Calculated properties

We ran r2SCAN meta-GGA on GaSbO4 (I41md) (at 300 kelvin) and found that its lattice thermal conductivity along the a axis is 24 W/(m·K), its κ_lat (b axis) is 24 W/(m·K) and its c-axis lattice thermal conductivity is 28 W/(m·K).

We ran DFT (PBEsol) on Mn5Fe (P-62m) and found that its lowest zone-center optical phonon frequency (negative if imaginary) is 132.4 1/cm.

We ran r2SCAN meta-GGA on Cu5SnAs (P4/mmm) and found that its density of states at the Fermi level with spin-orbit coupling is 0.26 per eV per atom.

We ran r2SCAN meta-GGA on CoSbSe (Pmn21) and found that its single-crystal elastic constant C44 is 99.7 GPa, its single-crystal elastic constant C55 is 61.4 GPa and its single-crystal elastic constant C66 is 86.1 GPa.

When C2H10N2O5 (P21212) (at 4 GPa) is calculated with LAK, the conduction-band effective mass is 1.49 m₀.

We ran r2SCAN meta-GGA on a neutral Ta-on-Ni antisite in TaNi (P4/mmm) (32-atom cell) and found that its density of states within about 0.4 eV of the Fermi energy is 0.898 states/eV per atom.

We ran r²SCAN+rVV10 on a neutral Se vacancy in rock-salt PbSe (Fm-3m) (Se-rich) and found that its defect formation enthalpy ΔH_f is 2.62 eV.

When SrCaMgSbAs (Cmc21) is calculated with r²SCAN+rVV10, the bulk modulus is 43 GPa.

When electrons in the conduction band of ordered Mg0.125Zn0.875O (P3m1) is calculated with HSE06 + SOC, the Seebeck coefficient at 900 K and a carrier concentration of 1e+18 cm⁻³ is -470 uV/K, the Seebeck coefficient at 900 K and a carrier concentration of 1e+19 cm⁻³ is -275 uV/K and the Seebeck coefficient at 900 K and a carrier concentration of 1e+20 cm⁻³ is -109 uV/K.

When TiAuGa (F-43m) (lattice parameters set to HfAuGa values) is calculated with PBEsol+DMFT, the maximum long-time d-shell magnetic moment in the paramagnetic phase is 0.025 Bohr magnetons and the largest equal-time local magnetic moment of any d shell is 1.640 Bohr magnetons.

When low-temperature Ru2Ge3 is calculated with r²SCAN + SOC (remark: The undoped crystal's own electrons and holes change the coefficient by 10 μV/K or more up to 10¹⁸ per cm³ at 600 K and up to 10¹⁹ at 900 K, and the second set's often at heavier doping and lower temperature too. Those values hang on the gap, and on giving electrons and holes the same relaxation time. In the DFT code and without spin-orbit coupling, HSE06 gives these bands a gap of 0.87 eV), the undoped c-axis Seebeck coefficient at 300 K is 134 uV/K, the undoped c-axis Seebeck coefficient at 600 K is 30 uV/K and the undoped c-axis Seebeck coefficient at 900 K is -25 uV/K.

When AuZrF6 (P-1) is calculated with HSE06 hybrid DFT, the calculated band gap is 3.20 eV.

When TaCo (Pnma) is calculated with r2SCAN meta-GGA, the maximum ρλ over the transport axes is 49.2 ×10⁻¹⁶ Ω m².

We ran r²SCANh on LaNiO2 (C2/m) and found that its volume per atom is 18.0 Å³/atom.

When YAuIn (P-62m) is calculated with r2SCAN meta-GGA, the average on-site harmonic force constant for yttrium is 92 N/m, the average on-site harmonic force constant for gold is 90 N/m and the average on-site harmonic force constant for indium is 98 N/m.

We ran r2SCAN meta-GGA on BaCuGa3 (Cmcm) and found that its maximum ρλ over the transport axes is 19.9 ×10⁻¹⁶ Ω m².

We ran r²SCAN+rVV10 on Bi(0001) bonded to BaO(001) (remark: this method failed a lab check: a work of adhesion's change between two substrates) and found that its interfacial cleavage energy is 0.410 J/m^2, its W_ad (capped at 2γ_metal) is 0.414 J/m^2 and its wetting angle is 70.8 °.

When La16Al13 (P-62m) (along: 0 0 1) is calculated with DFT (PBEsol), the ideal tensile strength σ_ideal is 6.04 GPa and the critical strain at the ideal tensile strength is 16 %.

When BaRh6Si4 (P-6m2) is calculated with TM, the density of states within about 0.4 eV of the Fermi energy is 0.365 states/eV per atom.

When ordered CaPbAs0.5P0.5 (P4mm) is calculated with DFT-LDA, the elastic constant C33 is 85.64 GPa, the elastic constant C44 is 21.32 GPa, the largest normal-mode wavenumber at the simulation cell's Brillouin-zone center is 313.2 1/cm, the Hill-averaged Poisson ratio is 0.266, the polycrystalline longitudinal elastic wave velocity v_l is 3.617 km s⁻¹ and the S-wave velocity of the polycrystalline material is 2.043 km s⁻¹.

When CsAg3F6 (P1) is calculated with r2SCAN meta-GGA, the mean Bader effective charge Q_B of Cs is 0.93 e, the mean Bader effective charge Q_B of Ag is 1.09 e and the mean Bader effective charge Q_B of F is -0.70 e.

When interstitial H in TeSe (P1) is calculated with r²SCAN+rVV10 with HSE06 band edges, the ZPL (e⁻ capture at q = 0) is 0.52 eV, the reorganisation energy λ for electron capture by a centre of charge 0 is 0.35 eV, the ⟨ħω⟩ (e⁻ capture, initial q = 0) is 74 meV and the classical barrier for electron capture by multiphonon emission at a center of charge 0 is 0.02 eV.

When La3MnAlSe7 (P63) (at 600 kelvin) is calculated with r²SCAN+rVV10, the single-grain lattice thermal conductivity κ_l (a axis, 100 nm grain) is 0.56 W/(m·K), the κ_L ∥ b (within one 100 nm grain) is 0.56 W/(m·K) and the c-axis κ_ph within one 100 nm crystallite is 0.79 W/(m·K).

When U2AsPS2 (P4/nmm) (1/1 SL) is calculated with HSE06 hybrid DFT, the net magnetization is 0.80 μB per atom.

When a neutral Mo-on-Ag antisite (site 2 of 2) in Mo12PtAg2Al (P2/m) (32-atom cell, from the pure elements) is calculated with r²SCAN+rVV10, the defect formation enthalpy ΔH_f is -1.34 eV.

We ran r²SCAN+U on In2AlMoO6 (R3) (at 300 kelvin) and found that its phononic part of the thermal conductivity is 12 W/(m·K), its lattice thermal conductivity without isotope scattering is 12 W/(m·K), its lattice thermal conductivity κ_L for 100 nm grains is 5.9 W/(m·K), its lattice thermal diffusivity α_L is 4.3 mm²/s, its isochoric volumetric heat capacity is 2.76 MJ/(m³ K) and its heat-capacity-weighted anharmonic linewidth (% of frequency) is 1.5.

We ran rVV10 on VS2 (R3m) and found that its net magnetization is 0.28 μB per atom.

We ran r2SCAN meta-GGA on Nd3NiAlS7 (P63) and found that its bulk modulus divided by modulus of rigidity is 1.96, its v_l is 4.78 km s⁻¹, its shear-wave speed c_s is 2.64 km s⁻¹, its average sound velocity is 2.94 km s⁻¹, its Debye temp. is 313 K and its κ_L,min is 0.72 W/(m·K).

We ran r2SCAN meta-GGA on a neutral nitrogen monovacancy in CoMnMoN3 (Cm) and found that its change in net magnetic moment per vacancy is 0.42 Bohr magnetons.

We ran HSE06 hybrid DFT on Ti4RuS8 (C2/m) and found that its calculated band gap is 0.00 eV.

When IrPtNiGa (P4/nmm) is calculated with MACE-MPA-0 (machine-learned potential), the Hill-averaged shear modulus G_H is 67.83 GPa, the modulus of elasticity (Hill average) is 184.6 GPa, the elastic constant C11 is 298.8 GPa, the elastic constant C12 is 177.4 GPa, the elastic constant C13 is 196.6 GPa and the elastic constant C33 is 252.1 GPa.

We ran r²SCAN+rVV10 on SnVMoS6 (P3m1) (4 GPa) and found that its density of states within about 0.2 eV of the Fermi energy is 0.275 states/eV per atom, its spin polarization P close to the Fermi level is 53.93 % and its max. atomic spin moment m_s is 1.260 Bohr magnetons.